SrNdMnRuO6 (P2_1) by r2SCAN+U (remark: 4f moments left out) → largest atomic magnetic moment 3.36 μB, μ_0M_s 0.19 T, absolute DOS spin polarization at E_F 100 %, magnetic energy difference ΔE = E_other − E_FM (lowest-energy other order) 5 meV per magnetic atom
FePt3Ni2 (P-1), P-1 order by HSE06 → magnetization M 1.09 Bohr magnetons per atom